{"compound": "AlB2-type NbB2", "space_group": "P6/mmm", "method": "DFT-PBEsol", "unit-cell edge length a [Å]": 3.096, "lattice parameter c [Å]": 3.287, "density ρ [g cm⁻³]": 6.968, "average nearest-neighbor distance [Å]": 2.001, "shortest B nearest-neighbour distance [Å]": 1.788, "longest B–neighbour distance in the first coordination sphere [Å]": 1.788, "expt.": "a = 3.086, c = 3.306 Å (AlB2 type, X-ray diffraction), density = 6.9 g/cm³"}